DFT results

formula & symmetry & theory & result \\
\hline
Ta6ZrC7 & C2/m, monoclinic & PET-MAD-S 1.6 (machine-learned potential) & cell volume (28 atoms) 318.1 Å³ \\
CrNaH4 & P21/c, monoclinic & r2SCAN meta-GGA & conventional cell volume 115.1 Å³; number of atoms in the cell 12 \\